Computed values

At the hybrid DFT (HSE06) level, B3C2Na5O10 (space group P-1, No. 2) shows a calculated least direct gap of 5.56 eV.
According to r²SCAN+rVV10, the (10-10) surface of Pb2SnSeTe2 (space group P-3m1) (11.8 Å film) has a surface energy of 0.5 J/m2.